r2SCAN meta-GGA run on MgHfIr2 (space group P4/mmm) finished: energy above hull = 35 meV/atom, cohesive energy = 6.45 eV/atom, states at Fermi level = 0.21 per eV per atom, unenhanced Sommerfeld coefficient = 2.00 mJ/(mol K²), density = 15.15 g/cm³, formation energy with spin-orbit coupling = -0.864 eV/atom
r2SCAN meta-GGA run on Au5Fe (space group P-62m, no. 189) finished: energy above hull = 64 meV/atom, cohesive energy = 3.57 eV/atom, states at Fermi level = 0.38 per eV per atom, unenhanced Sommerfeld coefficient = 5.34 mJ/(mol K²), density = 17.07 g/cm³, formation energy with spin-orbit coupling = 0.052 eV/atom